Simulation summary

crystal, symmetry, system, method, remark, formation energy [eV], experiment
trigonal NbSc₂Ba₃O₉, "P3̄m1, No. 164", "neutral barium monovacancy (V_Ba) (site 1 of 2), pure-element reservoirs, 30-atom supercell", HSE06 hybrid DFT, doubtful: it includes the strain energy of another functional's geometry, 10.68, -
monoclinic ordered Ga₀.₃₇₅Al₀.₆₂₅As₀.₈₇₅Sb₀.₁₂₅, "Cm, No. 8", "neutral antisite aluminum on the arsenic sublattice (Al_As) (site 6 of 7), pure-element reservoirs, 32-atom supercell", r2SCAN meta-GGA, -, 3.94, -
monoclinic Ta₃HfC₄, "P2/c, No. 13", "neutral carbon monovacancy (V_C), μ_C at the C-rich limit", r2SCAN meta-GGA, -, 0.70, -
monoclinic PdPtF₅, "C2/c, No. 15", "neutral antisite platinum on the palladium sublattice (Pt_Pd), pure-element reservoirs, 28-atom supercell", HSE06 hybrid DFT, doubtful: it includes the strain energy of another functional's geometry, -0.43, -
monoclinic Al₃Sc₄N₇, "C2/m, No. 12", "neutral aluminum monovacancy (V_Al) (site 1 of 2), pure-element reservoirs, 42-atom supercell", MS-B86bl, doubtful: it includes the strain energy of another functional's geometry, 7.78, -
tetragonal AlZn₃, "P4/mmm, No. 123", "neutral antisite zinc on the aluminum sublattice (Zn_Al), 32-atom host supercell, Al-rich regime", MACE-MPA-0 (machine-learned potential), -, -0.08, -
tetragonal Co₉YSi₂, "I4₁/amd, No. 141", "neutral silicon monovacancy (V_Si), μ_Si at the Si-rich limit", r2SCAN meta-GGA, -, 2.47, -
RuPS, P21/c, "neutral Ru vacancy, Ru-rich", r2SCAN meta-GGA, -, 4.61, -
monoclinic Al₅Cu₂Ag, "Cm, No. 8", "neutral copper monovacancy (V_Cu) (next to 2 Ag, 5 Al and 5 Cu), pure-element reservoirs, 24-atom supercell", AM05, doubtful: it includes the strain energy of another functional's geometry, 0.97, -
Cu2WTe4, Pban, "neutral Cu vacancy, Cu-rich", r2SCAN+rVV10, -, 1.05, -
triclinic Sn₄TiO₁₀, "P1̄, No. 2", "neutral tin monovacancy (V_Sn), 1a site (0, 0, 0), Sn-rich conditions", r2SCAN meta-GGA, -, 10.72, -
cubic AlIrFeNb, "F4̄3m, No. 216", "neutral iridium monovacancy (V_Ir), pure-element reservoirs, 32-atom supercell", r2SCAN meta-GGA, -, 2.81, -
trigonal YBa₃Sb₂O₉, "P3̄m1, No. 164", "neutral oxygen monovacancy (V_O) (next to 2 Sb), pure-element reservoirs, 30-atom supercell", MACE-MPA-0 (machine-learned potential), -, 3.12, -
monoclinic PbN₃Cl, "P2₁/m, No. 11", "neutral nitrogen monovacancy (V_N) (site 1 of 3), pure-element reservoirs, 40-atom supercell", DFT-LDA, doubtful: it includes the strain energy of another functional's geometry, 0.86, -
monoclinic CaP₂O₄H₄, "C2/c, No. 15", "neutral phosphorus monovacancy (V_P), pure-element reservoirs, 44-atom supercell", rVV10, -, 2.26, -
tetragonal Zn₂HgSSe₂, "I4̄m2, No. 119", "neutral native sulfur interstitial (Sᵢ), pure-element reservoirs, 30-atom supercell", DFT (PBEsol), -, 1.13, -
hexagonal RhMn₃Nb₂, "P6₃/mmc, No. 194", "neutral antisite niobium on the rhodium sublattice (Nb_Rh), pure-element reservoirs, 36-atom supercell", MS-B86bl, doubtful: it includes the strain energy of another functional's geometry, 1.75, -
trigonal BiCdKCl₆, "P312, No. 149", "neutral native chlorine interstitial (Clᵢ), pure-element reservoirs, 27-atom supercell", HSE06 hybrid DFT, -, 1.06, -
orthorhombic ordered Ta₀.₇₅Nb₀.₂₅P, "Pmm2, No. 25", "neutral phosphorus monovacancy (V_P) (site 2 of 4), pure-element reservoirs, 32-atom supercell", r2SCAN+rVV10, doubtful: it includes the strain energy of another functional's geometry, 4.55, -
rhombohedral ordered InP₀.₃₇₅Sb₀.₆₂₅, "R3m, No. 160", "neutral phosphorus monovacancy (V_P) (site 2 of 3), pure-element reservoirs, 48-atom supercell", PET-OMAD-S (machine-learned potential), -, 1.81, -
SrAu2AgZn2, P-3m1, "neutral Sr vacancy, 36-atom cell, from the pure elements", HSE06 hybrid DFT, doubtful: it includes the strain energy of another functional's geometry, 3.22, -
tetragonal IrLaGe₂Si, "I4mm, No. 107", "neutral antisite silicon on the germanium sublattice (Si_Ge), pure-element reservoirs, 25-atom supercell", r2SCAN+D3(BJ), -, -0.22, -
triclinic ordered In₀.₅Al₁.₅BP₃, "P1, No. 1", "neutral phosphorus monovacancy (V_P) (site 1 of 6), pure-element reservoirs, 24-atom supercell", PET-OMat-S (machine-learned potential), -, 3.23, -
cubic CuAuLaCa, "F4̄3m, No. 216", "neutral gold monovacancy (V_Au), pure-element reservoirs, 32-atom supercell", HSE06 hybrid DFT, doubtful: it includes the strain energy of another functional's geometry, 1.92, -
trigonal RhNiKCl₆, "P312, No. 149", "neutral native chlorine interstitial (Clᵢ), pure-element reservoirs, 27-atom supercell", MACE-MPA-0 (machine-learned potential), -, 0.51, -
tetragonal CuAg₃Pd₁₂, "P4/mmm, No. 123", "neutral antisite silver on the palladium sublattice (Ag_Pd) (site 5 of 5), pure-element reservoirs, 32-atom supercell", r2SCAN+SOC, doubtful: it includes the strain energy of another functional's geometry, -0.09, -
Hf5TaRu6, Immm, "neutral Hf vacancy (site 3 of 3), 24-atom cell, from the pure elements", r2SCAN+rVV10, doubtful: it includes the strain energy of another functional's geometry, 3.67, -
MgMnGe, P4/nmm, "neutral Mn vacancy, Mn-rich", r2SCAN meta-GGA, -, 1.37, -
tetragonal Ta, "P4₂/mnm, No. 136", "neutral lattice vacancy (V_Ta), 8i site at (0.07, 0.74, 0), Ta-rich conditions", r2SCAN meta-GGA, -, 3.28, "Ta (Im-3m): vacancy formation energy 2.8 eV (monovacancy formation enthalpy, positron annihilation)"
hexagonal AlAu₅, "P6̄2m, No. 189", "neutral interstitial hydrogen atom (Hᵢ), 36-atom host supercell, Au-rich regime", r2SCAN meta-GGA, doubtful: it includes the strain energy of another functional's geometry, 1.06, -
monoclinic Ca₃Li₄Si₂N₆, "C2/m, No. 12", "neutral antisite silicon on the lithium sublattice (Si_Li), pure-element reservoirs, 30-atom supercell", DFT (PBEsol), -, 3.43, -
rhombohedral AlRh₃La₂, "R3̄m, No. 166", "neutral lanthanum monovacancy (V_La), pure-element reservoirs, 24-atom supercell", DFT (PBEsol), -, 2.25, -